DFT results

Within r2SCAN+rVV10, Ba2SrLaSe4 (P2/m) is found to have a reflectance (450 nm) of 15 %, a reflectance (550 nm) of 10 %, a reflectance (633 nm) of 7 % and a reflectance (650 nm) of 7 %.

Within r²SCAN, tetragonal Ba₂Au₃Ga₄Bi (P-4m2) is found to have a reflectance (450 nm) of 54 %, a reflectance (550 nm) of 56 %, a reflectance (633 nm) of 57 % and a reflectance (650 nm) of 57 %.

monoclinic Ca₃CuAl₃ (C2/m) was studied in r²SCAN, where its reflectance (450 nm) equals 56 %, its reflectance (550 nm) equals 63 %, its reflectance (633 nm) equals 64 % and its reflectance (650 nm) equals 65 %.

Ag3SnTe4 (I-42m) was studied in r2SCAN+rVV10, where its reflectance (450 nm) equals 25 %, its reflectance (550 nm) equals 20 %, its reflectance (633 nm) equals 23 % and its reflectance (650 nm) equals 25 %.

Within r²SCAN, monoclinic SrRuSi₂ (P2₁/m) is found to have a reflectance (450 nm) of 44 %, a reflectance (550 nm) of 42 %, a reflectance (633 nm) of 41 % and a reflectance (650 nm) of 40 %.

Within r²SCAN, orthorhombic La₂Ni₃Ge₅ (Ibam) is found to have a reflectance (450 nm) of 47 %, a reflectance (550 nm) of 50 %, a reflectance (633 nm) of 51 % and a reflectance (650 nm) of 51 %.

Within r²SCAN, YAu2Cd (Fm-3m) is found to have a reflectance (450 nm) of 42 %, a reflectance (550 nm) of 70 %, a reflectance (633 nm) of 80 % and a reflectance (650 nm) of 81 %.

tetragonal Zr₁₂Zn₃In (P4/mmm) was studied in r²SCAN, where its reflectance (450 nm) equals 52 %, its reflectance (550 nm) equals 58 %, its reflectance (633 nm) equals 61 % and its reflectance (650 nm) equals 61 %.

rhombohedral AgBiIn₄Se₈ (R3m) was studied in r2SCAN+rVV10, where its reflectance (450 nm) equals 34 %, its reflectance (550 nm) equals 32 %, its reflectance (633 nm) equals 32 % and its reflectance (650 nm) equals 32 %.

Within r²SCAN, rhombohedral BaYMg₂Au₄ (R-3m) is found to have a reflectance (450 nm) of 47 %, a reflectance (550 nm) of 62 %, a reflectance (633 nm) of 62 % and a reflectance (650 nm) of 62 %.

trigonal ordered Ba₀.₅Sr₀.₅AgZn (P-3m1) was studied in r²SCAN, where its reflectance (450 nm) equals 68 %, its reflectance (550 nm) equals 67 %, its reflectance (633 nm) equals 66 % and its reflectance (650 nm) equals 66 %.

CeMnAl2 (Cmcm) was studied in r²SCAN, where its reflectance (450 nm) equals 49 %, its reflectance (550 nm) equals 51 %, its reflectance (633 nm) equals 52 % and its reflectance (650 nm) equals 52 %.